NaCu₂NbS₄ [#40]
functional: r²SCAN
refractive indices for light polarised (along a): 2.152
refractive indices for light polarised (along b): 2.052
refractive indices for light polarised (along c): 2.357